Calculated properties

LuGaO3 (space group P63/mmc) was studied in WC (remark: doubtful: it includes the strain energy of another functional's geometry), where its energy per atom referenced to the C2/m structure equals -112.8 meV per atom.